Computed values

compound & space group & method & result \\
\hline
Lu$_{2}$N & R$\bar{3}$m & HSEsol & unit-cell volume (hexagonal axes, Z = 3) 164.8 Å³; volume per atom 18.31 Å³ \\
orthorhombic TiNiSi & Pnma & CHGNet 0.3.0 (machine-learned potential) & volume of the unit cell (12 atoms) 159.1 Å³; volume per atom 13.26 Å³ \\
AgXeF$_{9}$ & I4/m & r2SCAN+D4 & volume of the conventional unit cell (Z = 4) 624.8 Å³ \\
Ag$_{2}$HgGeTeS$_{3}$ & Cm & r2SCAN+rVV10 & cell volume V (16 atoms) 390.2 Å³ \\
TaSnSe$_{4}$ & C2/m & r2SCAN+D3(BJ) & volume of the unit cell (12 atoms) 299.4 Å³ \\
ZrNi$_{2}$Zn$_{3}$ & P6/mmm & r2SCAN+rVV10 & unit cell volume 83.00 Å³; number of formula units Z 1; volume per atom 13.83 Å³ \\
FeB-type MnB & Pnma & PET-OMat-S (machine-learned potential) & unit cell volume 67.04 Å³; number of atoms in the cell 8 \\
TlSbO$_{3}$ & R$\bar{3}$ & DFT (r2SCAN) & cell volume V (hexagonal axes) 541.6 Å³; number of atoms in the cell 30 \\
Mg$_{6}$ZnIn$_{2}$ & P$\bar{6}$2m & DFT (r2SCAN) & unit cell volume (Z = 1) 193.0 Å³; volume per atom 21.44 Å³ \\
rock-salt LaTe & Fm-3m & DFT (PBE) & unit cell volume (Z = 4) 275.2 Å³; volume per atom 34.40 Å³ \\
Cu$_{6}$PtO$_{8}$ & P$\bar{1}$ & r2SCAN+U & unit cell volume (Z = 1) 161.1 Å³ \\
Zr2CoPt9 & P4/mmm & DFT (r2SCAN) & volume of the conventional unit cell 188.5 Å³; number of formula units Z 1 \\
ZrCu2Zn & Fm-3m & DFT (r2SCAN) & volume of the conventional unit cell (16 atoms) 233.8 Å³; volume per atom 14.61 Å³ \\
In4N3P & P3m1 & DFT-LDA & volume of the unit cell 138.8 Å³; number of formula units Z 1; volume per atom 17.35 Å³ \\
Ge2 Ir2 Pr1 & P4/nmm & MACE-MPA-0 (machine-learned potential) & volume of the conventional unit cell (Z = 2) 188.2 Å³; volume per atom 18.82 Å³ \\
CaO & P6$_{3}$/mmc & rigid-ion Morse (force field) & cell volume 54.98 Å³; number of atoms in the cell 4 \\
In$_{2}$Ga$_{2}$AlN$_{5}$ & C222 & DFT (PBE) & unit cell volume 524.5 Å³; number of atoms in the cell 40 \\
Mg$_{2}$Zn$_{3}$Te$_{5}$ & I$\bar{4}$m2 & DFT-LDA & unit cell volume 583.9 Å³; number of formula units Z 2 \\
K$_{2}$NiCl$_{5}$ & I4mm & DFT-LDA & volume of the unit cell (16 atoms) 382.8 Å³; volume per atom 23.93 Å³ \\
Zr3Ta2N6 & R-3m & DFT (r2SCAN) & volume of the conventional unit cell (hexagonal axes, Z = 3) 402.6 Å³ \\
Y$_{2}$CuS$_{2}$Te$_{2}$O$_{14}$ & P$\bar{1}$ & DFT (PBEsol) & volume of the unit cell (21 atoms) 273.3 Å³ \\
SnGe$_{6}$Pb & P3m1 & GFN1-xTB (tight binding) & unit cell volume 216.8 Å³; number of atoms in the cell 8; volume per atom 27.09 Å³ \\
Pt2NiAl & I4/mmm & r2SCAN+rVV10 & unit cell volume 108.0 Å³; number of atoms in the cell 8 \\
BiSbF$_{6}$ & P1 & PBE0 & volume of the conventional unit cell (8 atoms) 135.8 Å³; volume per atom 16.98 Å³ \\